Calculated properties

Compound, Space group, Functional, Remark, Result
Au4 P4 Pb1 Sn1, Amm2, PBE, -, volume of the unit cell 427.5 Å³; number of formula units Z 2
Al3 Ga1 Ge2 O8, P1, r2SCAN, -, volume of the unit cell (14 atoms) 195.9 Å³
Cs1 La1 Se2, R-3m, r2SCAN+rVV10, -, "volume of the unit cell (hexagonal axes, Z = 3) 428.9 Å³"
Ag2 La1 O4, I41/a, PBEsol, -, volume of the unit cell (28 atoms) 377.1 Å³
Al1 Ga1 N3 Sc1, Imm2, PBEsol, -, volume of the unit cell 116.7 Å³; number of atoms in the cell 12; volume per atom 9.721 Å³
Al1 In1 Mg1 O4, R3m, r2SCAN, -, "volume of the unit cell (hexagonal axes, 21 atoms) 234.0 Å³"
Se4 Sn1 Zn2, I-4, r2SCAN+rVV10, -, volume of the unit cell (Z = 2) 350.8 Å³
La1 Mg6 Sn2, P4/mmm, r2SCAN, -, volume of the unit cell 224.3 Å³; number of atoms in the cell 9
Ge1 Sb2 Sc2 Te7, P3m1, rev-vdW-DF2, -, volume of the unit cell (Z = 1) 363.1 Å³
LaCrWO6, P-31c, r2SCAN+U, -, volume of the unit cell (Z = 2) 238.7 Å³
Br4 O4 Sm3 Y1, I4mm, SevenNet-0 (machine-learned potential), doubtful: it relaxed to a cell whose proportions differ from the given one's by over 8%, volume of the unit cell (Z = 2) 576.7 Å³; volume per atom 24.03 Å³
Nb3MoS8, R3m, rVV10, -, "volume of the unit cell (hexagonal axes, 36 atoms) 703.9 Å³; volume per atom 19.55 Å³"
F11 Rb2 V2, I4/mmm, r2SCAN, -, volume of the unit cell (Z = 2) 537.3 Å³
titanium monosulphide, P63/mmc, TPSS, -, volume of the unit cell (Z = 2) 59.08 Å³; volume per atom 14.77 Å³
As4 Ni3 Pd1 Zr3, Pm, PET-OMat-S (machine-learned potential), -, volume of the unit cell 185.3 Å³; number of formula units Z 1; volume per atom 16.85 Å³
Al1 Bi2 Nd1, Cmcm, r2SCAN+rVV10, -, volume of the unit cell 469.3 Å³; number of formula units Z 4
Cl6 Hg1 Pb2, I4/mmm, PBEsol, -, volume of the unit cell 481.0 Å³; number of formula units Z 2; volume per atom 26.72 Å³
Au2 Ir1 La4 Rh3, Cm, r2SCAN-L, -, volume of the unit cell 471.8 Å³; number of atoms in the cell 20
Al2 Pt1 Rh1, I-4m2, PBEsol, -, volume of the unit cell (Z = 2) 111.9 Å³
Al8 Cu2 Ni3 Rh3, P4/mmm, HSEsol, -, volume of the unit cell 198.2 Å³; number of formula units Z 1
Ba4 Co4 Ge3 Si1, I4mm, PBEsol, -, volume of the unit cell (24 atoms) 613.9 Å³
In1 Rh1 Zr1, Amm2, r2SCAN, -, volume of the unit cell 112.3 Å³; number of atoms in the cell 6; volume per atom 18.72 Å³
In3GaN3Sb, Pmm2, LDA, -, volume of the unit cell 138.2 Å³; number of atoms in the cell 8
Cu1 Ru1 Zr4, Cmmm, LDA, -, volume of the unit cell (Z = 2) 217.3 Å³; volume per atom 18.11 Å³
silicon(IV) oxide, C2/m, PBEsol, -, volume of the unit cell (18 atoms) 148.3 Å³; volume per atom 8.240 Å³
HfZrTa2N2, Imma, r2SCAN+SOC, -, volume of the unit cell 342.4 Å³; number of formula units Z 4; volume per atom 14.27 Å³
Pb3 Si13, R3m, PBEsol, -, volume of the unit cell (hexagonal axes) 1107 Å³; number of formula units Z 3; volume per atom 23.05 Å³
Al5 As2 N2 P1, Cm, LDA, -, volume of the unit cell 318.8 Å³; number of atoms in the cell 20
Au6 Cd2 Mn1, C2/m, HSE06, not the ground state, volume of the unit cell (Z = 2) 323.1 Å³; volume per atom 17.95 Å³
In2Al2P3Sb, Cm, MACE-MPA-0+D3(BJ) (machine-learned potential), -, volume of the unit cell (16 atoms) 391.5 Å³; volume per atom 24.47 Å³
Mg2CdY3Cu3, Amm2, LDA, -, volume of the unit cell (18 atoms) 355.5 Å³
wurtzite SiGe, -, r2SCAN, -, volume of the unit cell (4 atoms) 85.16 Å³; volume per atom 21.29 Å³